Calculated properties

| Formula | Symmetry | Method | Result |
|---|---|---|---|
| monoclinic Ag<sub>2</sub>HgI<sub>2</sub> | C2/m, monoclinic | optB86b-vdW | cell volume (20 atoms) 643.4 Å³ |
| tetragonal TaVP | I4/mmm, tetragonal | PBEsol | cell volume (12 atoms) 164.4 Å³ |
| trigonal Sr<sub>2</sub>GeSe<sub>3</sub> | P-3m1, trigonal | MS0 | cell volume (Z = 1) 170.7 Å³; volume per atom 28.46 Å³ |
| rhombohedral V<sub>5</sub>Ga<sub>2</sub>C<sub>3</sub> | R-3m, rhombohedral | SG4 | cell volume (hexagonal axes) 330.4 Å³; number of formula units Z 3; volume per atom 11.01 Å³ |